Calculated properties

1. MnTe in Fm-3m: DFT-r2SCAN (remark: other calculations of this phase find no net moment) total spin moment per formula unit 4.99 μB
2. SnMnSrBaO6 in P3m1: DFT-HSE06 (remark: another spin order may be lower) total spin moment per formula unit 3.0 μB
3. PON in Ima2: DFT-PBEsol total spin moment per formula unit 0.00 μB
4. Fe2P2O7 in P21/c: r2SCAN0 (remark: other calculations of this phase find no net moment) total spin moment per formula unit 8.00 μB